First-principles data

ScTaP [P4/nmm]; DFT (PBEsol); cell volume V 101.5 Å³; number of atoms in the cell 6
CuNiS2 [P-6m2]; MACE-MPA-0 (machine-learned potential); cell volume V (Z = 3) 194.4 Å³; volume per atom 16.20 Å³
PdNi2B [Cmcm]; MACE-MPA-0 (machine-learned potential); cell volume V (Z = 4) 169.6 Å³
aluminium arsenate [P3_121]; r2SCAN meta-GGA; cell volume V 247.3 Å³; number of atoms in the cell 18; volume per atom 13.74 Å³
ferberite (iron(II) tungstate) [P2/c]; HSE06 hybrid DFT; cell volume V (12 atoms) 135.1 Å³; volume per atom 11.26 Å³
TlTe [R3m]; vdW-DF-cx; cell volume V (hexagonal axes) 437.0 Å³; number of atoms in the cell 12
BeZnS2 [I-42d]; r2SCAN meta-GGA; cell volume V (16 atoms) 269.0 Å³; volume per atom 16.81 Å³
Mg8Bi [I4/mmm]; PET-OMat-S (machine-learned potential); cell volume V 427.7 Å³; number of atoms in the cell 18; volume per atom 23.76 Å³
Ti4MoSe4 [I4/m]; r2SCAN meta-GGA; cell volume V 323.5 Å³; number of formula units Z 2
RhZrTe4 [P-3m1]; r2SCAN+rVV10; cell volume V 1312 Å³; number of formula units Z 8
potassium tetrachloropalladate [P4/mmm]; DFT (PBEsol); cell volume V (7 atoms) 196.7 Å³
LaCuS2 [Pa-3]; r2SCAN meta-GGA; cell volume V 372.5 Å³; number of atoms in the cell 16